At the r2SCAN+rVV10 level, C18H10S2 (P21/c) shows a me* of 6.00 m₀. At the r2SCAN+rVV10 level, trigonal Ge₂Sb₂Se₅ (P3̄m1) shows a me* of 0.21 m₀. At the mBEEF level, monoclinic PbTl₂Br₄ (C2/m) (-2.4% [100] uniaxial strain) shows a me* of 0.35 m₀. At the r2SCAN+U+rVV10 level, monoclinic Ga₂MnI₂Cl₆ (C2/m) shows a me* of 0.61 m₀. According to GLLB-SC, monoclinic C₃IN (P2₁/m) (pressure: 3 GPa) has a me* of 0.71 m₀. According to LAK, orthorhombic aluminium tetraoxycarbide (Al₄CO₄) (Cmc2₁) (applied [010]–[100] shear of +4.5%) has a me* of 0.40 m₀. At the r2SCAN+U level, triclinic K₂Mn(SeO₄)₂·2H₂O (P1̄) shows a me* of 0.58 m₀. According to mBJ, tetragonal Sr₄PBiO (I4mm) has a me* of 0.31 m₀. According to DFT-r2SCAN, EuCrO4(OH) (P21/c) has a me* of 38.00 m₀. At the DFT-r2SCAN level, monoclinic NpLi₃S₄ (P2/c) shows a me* of 6.30 m₀. According to r2SCAN+rVV10, C2H10CdCl4N2 (P21/c) has a me* of 0.61 m₀. According to r2SCAN+D3(BJ), orthorhombic C₂H₆S₂ (P2₁2₁2₁) has a me* of 1.46 m₀. At the DFT-r2SCAN level, triclinic IrSrF₆ (P1̄) shows a me* of 13.00 m₀. According to DFT-PBEsol, tetragonal ordered Mg₀.₄Hg₀.₄Zn₀.₂Te (I4̄m2) has a me* of 0.06 m₀. According to r2SCAN+U+rVV10, monoclinic MnBi₂Cl₈ (C2/m) has a me* of 0.91 m₀. According to r2SCAN+rVV10, tetragonal SrAsSe₂F (P4/nmm) has a me* of 0.14 m₀.